{"formula": "RbAgPuCl5", "sg": "C2/c", "xc": "r2SCAN+rVV10", "unsigned on-site spin magnetic moment (Pu, w/ SOC) [μB]": 4.55, "total spin magnetization with SOC [μB per formula unit]": 4.86}
{"formula": "Ba2Cu3NaS5", "sg": "C2/m, monoclinic", "xc": "r2SCAN-L", "lattice parameter a [Å]": 16.521, "b [Å]": 5.535, "unit-cell edge length c [Å]": 10.360, "β angle [°]": 98.46}